Compound & Symmetry & Functional & Result \\
\hline
CuFeRhS4 & P4122 & DFT-r2SCAN & energy above the hull (EAH) 31 meV/atom; cohesive energy (E_coh) 4.21 eV per atom; density ρ 5.08 g/cm3 \\
monoclinic Sr2MgWO6 & P2_1/c & DFT-r2SCAN & energy above the hull (EAH) 0.0 meV/atom; cohesive energy (E_coh) 6.05 eV per atom; density ρ 6.43 g/cm3; formation energy with SOC -3.013 eV per atom \\
orthorhombic Mg3MnO4 & Pmmm & r2SCAN+U & energy above the hull (EAH) 21 meV/atom; density ρ 4.08 g/cm3 \\
monoclinic C12H8CdI2N4O & P2_1 & r2SCAN+rVV10 & energy above the hull (EAH) 259 meV/atom; cohesive energy (E_coh) 4.98 eV per atom; density ρ 2.49 g/cm3; formation energy with SOC -0.072 eV per atom \\
monoclinic KNa2Ag3Cl6 & C2/m & r2SCAN+rVV10 & energy above the hull (EAH) 30 meV/atom; cohesive energy (E_coh) 3.12 eV per atom; density ρ 3.82 g/cm3 \\
triclinic HgC3NH4Br2 & P-1 & r2SCAN+rVV10 & energy above the hull (EAH) 213 meV/atom; cohesive energy (E_coh) 3.93 eV per atom; density ρ 4.20 g/cm3; formation energy with SOC -0.202 eV per atom \\
triclinic C10H16Br3HgN & P-1 & r2SCAN+rVV10 & energy above the hull (EAH) 112 meV/atom; cohesive energy (E_coh) 4.20 eV per atom; density ρ 2.77 g/cm3; formation energy with SOC -0.181 eV per atom \\
CsCo2Se2 & I4/mmm & DFT-r2SCAN & energy above the hull (EAH) 68 meV/atom; cohesive energy (E_coh) 3.65 eV per atom; density ρ 5.81 g/cm3 \\